First-principles data

At the strained cells' levels (r²SCAN, without spin-orbit coupling) level, CuAlTeSe (Cc) shows a holes' deformation potential of 1.1 eV.
At the strained cells' levels (r²SCAN, without spin-orbit coupling) level, ScIn3S6 (R3) shows a holes' deformation potential of 0.9 eV.
At the strained cells' levels (r²SCAN, without spin-orbit coupling) level, Li2MgGeTe4 (I-4) shows a holes' deformation potential of 1.1 eV.
At the strained cells' levels (r²SCAN, without spin-orbit coupling) level, Sr3Rh(CN)3 (P63/m, hexagonal) shows a holes' deformation potential of 2.1 eV.